We ran the study of adsorption in HSE06 (starting from r2SCAN+rVV10's structures) on a (10-10) slab of TlIn7P8 [P3m1] and found that its E_ads(O) from HSE06 is 1.03 eV.

When V6WMo5 [Immm] is calculated with r²SCAN, the abs. cross section per particle volume (small sphere in water, 400–700 nm) is 10 μm²/μm³ and the abs. cross section per particle volume (small sphere in water, 700–1350 nm) is 4.2 μm²/μm³.

When a (110) slab of MgSc2Co [P4/mmm] (d_slab = 4.4 Å) is calculated with r²SCAN (remark: doubtful: it includes the strain energy of another functional's geometry), the surface energy σ is 1.28 J/m².

We ran r2SCAN+U on KNa2CoO4 [I-42m] and found that its shortest Co–O bond length is 1.73 angstrom, its shortest Na–O bond length is 2.31 angstrom and its shortest K–O bond length is 2.70 angstrom.

We ran r²SCAN on MnAl2AsO8 [Cmmm] and found that its Curie temperature is 90 K, its mean-field critical temperature is 132 K, its Curie-Weiss temperature θ_CW is 132 K and its width of the magnon spectrum is 43 meV.

When P41212 SiO2(001) on Pnma SrGd2O4(001), fit 2 is calculated with r2SCAN+rVV10 with HSE06 band edges (remark: 4f levels left out), the valence band lineup (SiO2 measured from SrGd2O4) is -2.01 eV and the conduction band lineup (SiO2 measured from SrGd2O4) is 0.457 eV.

We ran r²SCAN on Zr3GaC [Cmcm] and found that its shear modulus of elasticity is 93.9 GPa, its Young's modulus is 230 GPa, its Poisson's ratio (μ) is 0.23, its density ρ is 6.63 g/cm³, its incompressibility K is 139 GPa and its Ranganathan–Ostoja-Starzewski anisotropy index is 0.21.

We ran LAK on Sr2OSe [P4/nmm] (remark: doubtful: it includes the strain energy of another functional's geometry) and found that its formation energy per atom is -2.58 eV atom⁻¹.

We ran r²SCAN on Zr2TcAu [Fm-3m] and found that its magnetic moment per atom is 0.00 μB per atom.

We ran HSE06 on the (100) surface of NaAg2AsO4 [I-42m] (12.3 Å film) and found that its calculated energy band gap is 1.91 eV.

When BaSrAuN [Cmcm] is calculated with r²SCAN, the density ρ is 7.10 g/cm³, the E_compound − E_competing phases is -6 meV per atom and the atomization energy per atom is 3.75 eV atom⁻¹.

We ran r2SCAN+rVV10 on Sr2NiP [R3m] and found that its layer exfoliation energy is 64.1 meV Å⁻², its E_exf per atom is 225 meV per atom, its single-layer electronic density of states at the Fermi energy is 0.65 per eV per atom, its monolayer work function is 3.26 eV and its single-layer total magnetization is 1.14 μB per formula unit.

We ran r2SCAN+U on CoGa2TeO6 [C2/c] and found that its m_e* (20° from [001]) is 1.2 m0, its m_e* (20° from a*) is 2.7 m0 and its effective electron mass in the b direction is 8.3 m0.

We ran r²SCAN on PdAu8Zn2 [C2/m] and found that its Fermi-level density of states is 0.30 per eV per atom.

We ran r²SCAN on Au2GaGe [R3m] and found that its gallium electric field gradient (V_zz) is 0.46 ×10²¹ V/m², its η_Q(Ga) is 0.00, its Ga quadrupolar coupling constant C_Q (absolute value) is 1.88 MHz, its highest NQR transition frequency for Ga is 0.941 MHz, its germanium electric field gradient (V_zz) is -1.77 ×10²¹ V/m² and its η_Q(Ge) is 0.00.

We ran r²SCAN on CrAu14In [Amm2] and found that its μ_0M_s is 0.18 T and its spin polarization at the Fermi level is -11 %.

We ran r2SCAN with HSE06 band edges on nitrogen substituting for selenium in Zn4Se3S [P-43m] (in the growth limit that most favours this defect) and found that its E_f(q = +1, E_F = E_VBM) is 3.29 eV, its E_f(q = 0, E_F = E_VBM) is 2.81 eV and its E_f(q = -1, E_F = E_VBM) is 2.93 eV.

We ran r2SCAN+rVV10 on AgBiSnS3 [P21/m] and found that its effective mass of electrons is 0.39 m0.

When La3WN5 [I4/mcm] is calculated with r2SCAN + SOC (remark: The undoped crystal's own electrons and holes change the coefficient by 10 μV/K or more up to 10¹⁸ per cm³ at 900 K, and the second set's often at heavier doping and lower temperature too. Those values hang on the gap, and on giving electrons and holes the same relaxation time. r2SCAN usually makes a gap too narrow. HSE06 gives these bands a gap of 1.57 eV), the intrinsic Seebeck coefficient at 600 K is 211 μV/K and the intrinsic Seebeck coefficient at 900 K is 190 μV/K.

When a (110) slab of Fe14CoGe [Cmmm] (top layer FeGe (out of Fe3Ge), then 4 Fe) is calculated with r²SCAN, the work function Φ is 4.62 eV.

When B20 RuGe [P213] is calculated with HSE06 + SOC, the thermopower of the undoped material at 300 K assuming DOS-proportional scattering is 624 μV/K, the thermopower of the undoped material at 600 K assuming DOS-proportional scattering is 316 μV/K and the thermopower of the undoped material at 900 K assuming DOS-proportional scattering is 226 μV/K.

When Mg4AgZn3 [R-3m] is calculated with r²SCAN, the wavelength of the dip in reflectivity is 480 nm and the reflectance at the local minimum of the reflection spectrum is 79 %.

When La2Mg3Cu2 [C2/m] is calculated with r²SCAN, the unscreened plasma energy of the conduction electrons is 3.07 eV, the smallest principal value of unscreened ħω_p is 2.82 eV, the energy of the lowest-lying plasmon is 11.45 eV, the localized surface plasmon resonance quality factor −ε_1/ε_2 at 633 nm is 0.44, the absorptance averaged over the solar spectrum in the opaque limit is 35 % and the daylight transmittance of a 10 nm film is 25 %.

When KCe2CuSe4 [Cmcm] is calculated with r2SCAN+rVV10, the magnetic moment per atom is 0.00 μB per atom.